At the GGA-PBEsol level, AlPdTe4 in C2/m, monoclinic shows a conventional cell volume (Z = 2) of 300.4 Å³. At the LDA level, rock-salt CdO shows a conventional cell volume of 101.7 Å³ and a number of atoms in the cell of 8. At the vdW-DF3-opt2 level, delafossite CoCuO2 in R-3m, rhombohedral shows a conventional cell volume (hexagonal axes, Z = 3) of 118.0 Å³. According to revTPSS, Al2Be3Si6O18 in P6/mcc, hexagonal has a conventional cell volume (58 atoms) of 689.0 Å³. According to GGA-PBEsol, GaAlNP in Pmc21 has a conventional cell volume of 120.4 Å³ and a number of formula units Z of 2. At the r2SCAN+U level, Au2Co2O5 in P-1, triclinic shows a conventional cell volume of 218.2 Å³ and a number of atoms in the cell of 18. At the r²SCAN level, SrCeCuSeS2 in Cmcm shows a conventional cell volume (24 atoms) of 595.2 Å³ and a volume per atom of 24.80 Å³. According to r²SCAN, Hf4AgN3 in R-3m, rhombohedral has a conventional cell volume (hexagonal axes) of 331.4 Å³, a number of formula units Z of 3 and a volume per atom of 13.81 Å³. At the PET-OMat-S (machine-learned potential) level, Al4PAsSb2 in P-4m2 shows a conventional cell volume of 207.7 Å³ and a number of formula units Z of 1. At the MACE-MPA-0 (machine-learned potential) level, Pt3Fe5 in I4/mmm, tetragonal shows a conventional cell volume (Z = 2) of 217.3 Å³. According to PET-OMAD-S+D3(BJ) (machine-learned potential), Al5P2As2Sb in I-4m2, tetragonal has a conventional cell volume of 446.7 Å³, a number of formula units Z of 2 and a volume per atom of 22.34 Å³. At the optPBE-vdW level, CoRuTa6 in Pm-3, cubic shows a conventional cell volume (8 atoms) of 135.4 Å³ and a volume per atom of 16.92 Å³.